Computed values

## ordered La3SbSe1.5S0.5 (space group C2/m, #12)
r2SCAN+rVV10 results
field gradient Vzz (Sb): 0.83 ×10²¹ V/m²
field gradient's asymmetry (Sb): 0.40
quadrupole coupling size (Sb): 10.9 MHz
highest NQR line (Sb): 3.19 MHz
field gradient Vzz (S): -1.32 ×10²¹ V/m²
field gradient's asymmetry (S): 0.11

## GdHoO2Se (space group P3m1, #156)
r2SCAN meta-GGA results
field gradient Vzz (Gd): -0.58 ×10²¹ V/m²
field gradient's asymmetry (Gd): 0.02
quadrupole coupling size (Gd): 17.7 MHz
highest NQR line (Gd): 8.87 MHz
field gradient Vzz (Se): 6.07 ×10²¹ V/m²
field gradient's asymmetry (Se): 0.00

## CrSO4·5H2O (space group P-1)
r2SCAN+U+rVV10 results
field gradient Vzz (S): 0.80 ×10²¹ V/m²
field gradient's asymmetry (S): 0.27
quadrupole coupling size (S): 1.35 MHz
highest NQR line (S): 0.683 MHz

## LaYCo (space group P21/m, #11)
r2SCAN meta-GGA results
field gradient Vzz (Co): -6.50 ×10²¹ V/m²
field gradient's asymmetry (Co): 0.42
quadrupole coupling size (Co): 66.0 MHz
highest NQR line (Co): 13.9 MHz

## TiNi14Cu (space group P4/mmm)
r2SCAN meta-GGA results
field gradient Vzz (Ti): -1.10 ×10²¹ V/m²
field gradient's asymmetry (Ti): 0.00
quadrupole coupling size (Ti): 6.55 MHz
highest NQR line (Ti): 1.40 MHz
field gradient Vzz (Cu): 0.16 ×10²¹ V/m²
field gradient's asymmetry (Cu): 0.00

## PdAg3 (space group Pm-3m, #221)
r2SCAN meta-GGA results
field gradient Vzz (Pd): 0.00 ×10²¹ V/m²
field gradient Vzz (Ag): 3.41 ×10²¹ V/m²
field gradient's asymmetry (Ag): 0.00

## LuPb2 (space group I4/mmm, #139)
r2SCAN meta-GGA results
field gradient Vzz (Lu): 9.29 ×10²¹ V/m²
field gradient's asymmetry (Lu): 0.00
quadrupole coupling size (Lu): 784 MHz
highest NQR line (Lu): 168 MHz
field gradient Vzz (Pb): 1.74 ×10²¹ V/m²
field gradient's asymmetry (Pb): 0.00

## EuEr2S4 (space group Pnma)
r2SCAN meta-GGA results
field gradient Vzz (Eu): -1.60 ×10²¹ V/m²
field gradient's asymmetry (Eu): 0.36
quadrupole coupling size (Eu): 34.9 MHz
highest NQR line (Eu): 10.2 MHz

## BaAg2Al3 (space group C2/m, #12)
r2SCAN meta-GGA results
field gradient Vzz (Ba): -4.46 ×10²¹ V/m²
field gradient's asymmetry (Ba): 0.43
quadrupole coupling size (Ba): 25.4 MHz
highest NQR line (Ba): 13.1 MHz

## SrCa2AgN (space group P4/mmm)
r2SCAN+rVV10 results
field gradient Vzz (Sr): -18.6 ×10²¹ V/m²
field gradient's asymmetry (Sr): 0.00
quadrupole coupling size (Sr): 137 MHz
highest NQR line (Sr): 22.9 MHz
field gradient Vzz (Ca): -10.7 ×10²¹ V/m²
field gradient's asymmetry (Ca): 0.11

## Mg3Au2Sn (space group P4/mmm, #123)
r2SCAN meta-GGA results
field gradient Vzz (Sn): -7.34 ×10²¹ V/m²
field gradient's asymmetry (Sn): 0.00

## Li3Zn(CO3)(PO4) (space group P21, #4)
r2SCAN meta-GGA results
field gradient Vzz (Zn): -3.24 ×10²¹ V/m²
field gradient's asymmetry (Zn): 0.44
quadrupole coupling size (Zn): 9.55 MHz
highest NQR line (Zn): 2.76 MHz
field gradient Vzz (C): 2.94 ×10²¹ V/m²
field gradient's asymmetry (C): 0.15